First-principles data

| formula | system | functional | calculated direct band gap [eV] |
|---|---|---|---|
| WSTe | free-standing 2D crystal, double layer, interlayer rotation 180°, S at the W top site | HSE06@PBE | 0.985 |